Calculated properties

Task: estimate the r2SCAN meta-GGA result for Zn3FeSe4 (Cm).
Answer: net magnetic moment 0.00 μB per formula unit

Task: estimate the r2SCAN meta-GGA result for Cu8O7 (Cm).
Answer: net magnetic moment 0.00 μB per formula unit

Task: estimate the HSEsol result for cubic HoIr (Pm-3m) (remark: in its own antiferromagnetic order; 4f moments left out).
Answer: net magnetic moment 0.00 μB per formula unit

Task: estimate the r2SCAN meta-GGA result for SrSc7In8Te16 (C2/m).
Answer: net magnetic moment 0.00 μB per formula unit

Task: estimate the r2SCAN0 result for RbTlSr2F6 (Fm-3m).
Answer: net magnetic moment 0.00 μB per formula unit

Q: What does DFT-LDA give for trigonal PtReSe4 (P3m1) (remark: another spin order may be lower)?
A: The net magnetic moment is 0.88 μB per formula unit.

Task: estimate the r2SCAN+rVV10 result for monoclinic Cu3Ga3Te4Se2 (C2).
Answer: net magnetic moment 0.00 μB per formula unit

Q: What does HSE06 hybrid DFT give for TlAgF2 (Fm-3m)?
A: The net magnetic moment is 0.00 μB per formula unit.

Task: estimate the r2SCAN meta-GGA result for triclinic ZrMo2O5 (P1) (remark: the magnetic order is undecided).
Answer: net magnetic moment 0.11 μB per formula unit

Task: estimate the HSE06 hybrid DFT result for cubic ZnTe.
Answer: net magnetic moment 0.00 μB per formula unit

Task: estimate the rev-vdW-DF2 result for HfTa2Te6 (C2/m).
Answer: net magnetic moment 0.00 μB per formula unit

Q: What does r2SCAN+rVV10 give for cubic SrPo (Fm-3m)?
A: The net magnetic moment is 0.00 μB per formula unit.

Task: estimate the r2SCAN meta-GGA result for tetragonal MnNi9Al2 (P4/mmm).
Answer: net magnetic moment 7.26 μB per formula unit

Q: What does r2SCAN+rVV10 give for monoclinic TaO2(ClO2) (C2/m)?
A: The net magnetic moment is 0.00 μB per formula unit.

Q: What does r2SCAN meta-GGA give for triclinic In9Sb8N (P1)?
A: The net magnetic moment is 0.00 μB per formula unit.

Task: estimate the DFT (PBE) result for rhombohedral CuMnSeTe (R3m) (remark: not the ground state).
Answer: net magnetic moment 4.03 μB per formula unit